Simulation summary

Compound, Space group, System, Functional, Result
Sn4PbSi3, R3m, at the lattice parameters of Sn4GeSi3, DFT-r2SCAN, density of states within about 0.2 eV of the Fermi energy 0.148 states/eV per atom
SrZn2GeSi, I4mm, -, N12, density of states within about 0.2 eV of the Fermi energy 0.234 states/eV per atom
CaAgZnSi2, I-4m2, +3% biaxial strain parallel to (001), HSEsol, density of states within about 0.2 eV of the Fermi energy 0.167 states/eV per atom; average in-plane stress (σ_xx + σ_yy)/2 (tensile > 0) 4.255 GPa
TaNbMoP3, R3, -, DFT-r2SCAN, density of states within about 0.2 eV of the Fermi energy 0.404 states/eV per atom